With r2SCAN, we obtain for SrCaPt3Zn (R3m, #160) (-0.75% uniaxial strain parallel to [1-100]) a minimum optical phonon frequency ω_min at the Γ point (imaginary modes negative) of 74.42 cm⁻¹. Calculations on CsPtH2 (Cmcm) with PET-MAD-S 1.6 (machine-learned potential) yield a minimum optical phonon frequency ω_min at the Γ point (imaginary modes negative) of 25.63 cm⁻¹. With PBEsol, we obtain for AgCd2TlSe4 (I-42m, #121) a minimum optical phonon frequency ω_min at the Γ point (imaginary modes negative) of 33.59 cm⁻¹, an orientation-averaged phonon thermal conductivity at 300 K of 2.826 W/(m·K), a lattice thermal conductivity κ⊥ (normal to c) at 300 K of 2.794 W/(m·K), a κL along the c axis at 300 K of 2.888 W/(m·K) and an average κL at 300 K (isotopically pure) of 2.844 W/(m·K). With MACE-MPA-0 (machine-learned potential), we obtain for V2WMoSi4 (Pmm2, #25) a minimum optical phonon frequency ω_min at the Γ point (imaginary modes negative) of -160.9 cm⁻¹. With EAM (force field), we obtain for Ta5Fe (P4/mmm) (+2.4% biaxial strain in the (100) plane, other dimensions held) a minimum optical phonon frequency ω_min at the Γ point (imaginary modes negative) of 63.93 cm⁻¹. With PET-OMat-S (machine-learned potential), we obtain for HfNb2TaC4 (Pmm2, #25) a minimum optical phonon frequency ω_min at the Γ point (imaginary modes negative) of 91.92 cm⁻¹. Calculations on Ga2Al2BP5 (R3m, #160) (+0.5% (10-10) biaxial strain) with r2SCAN yield a minimum optical phonon frequency ω_min at the Γ point (imaginary modes negative) of 69.80 cm⁻¹. With LDA, we obtain for Pb3SnSeTe3 (P4/mmm, #123) (+2% (001) biaxial strain) a minimum optical phonon frequency ω_min at the Γ point (imaginary modes negative) of -46.76 cm⁻¹. With PET-OMat-S (machine-learned potential), we obtain for B19 WIr (Pmma, #51) a minimum optical phonon frequency ω_min at the Γ point (imaginary modes negative) of 86.26 cm⁻¹. With LDA, we obtain for L12 MnZn3 (Pm-3m) (remark: not the ground state; doubtful) a minimum optical phonon frequency ω_min at the Γ point (imaginary modes negative) of 162.4 cm⁻¹. With SevenNet-0 (machine-learned potential), we obtain for In3AsO4 (P63, #173) a minimum optical phonon frequency ω_min at the Γ point (imaginary modes negative) of 32.64 cm⁻¹. With r2SCAN, we obtain for Rh2O3(II)-type In2O3 a minimum optical phonon frequency ω_min at the Γ point (imaginary modes negative) of 95.95 cm⁻¹.